compound & symmetry & case & theory & remark & CBM effective mass [mₑ] \\
\hline
Sc3GaAl2N6 & Cm & +1.6% uniaxial strain along [001] & r²SCAN & - & 0.81 \\
Zr5SSe9 & Cm & - & r2SCAN+D3(BJ) & doubtful & 0.54 \\
monoclinic Ag$_{2}$GeS$_{3}$ & Cc, #9 & - & r²SCAN & - & 0.16 \\
orthorhombic BaCa$_{2}$MoN$_{4}$ & Pmn2$_{1}$, #31 & - & r²SCAN & - & 1.90 \\
CsScH2P2O8 & P21/c & +3% uniaxial strain along [100] & r2SCAN+D3(BJ) & - & 5.74 \\
RbLiTl2BrCl3 & Pm & - & r²SCAN & - & 0.84 \\
RbLuO2 & P63/mmc & - & TASK & - & 0.60 \\
RbC4O2N2H3S & C2/m & - & r²SCAN & - & 3.00 \\
triclinic HgHI & P1, #1 & - & SG4 & - & 0.43 \\
cubic LaAu$_{3}$Sc$_{4}$O$_{12}$ & Im$\bar{3}$, #204 & - & r²SCAN & - & 1.40 \\
NaKO & R3m & - & PBEsol & - & 0.35 \\
tetragonal Li$_{3}$NpO$_{4}$ & I4/mmm, #139 & - & r²SCAN & - & 4.80 \\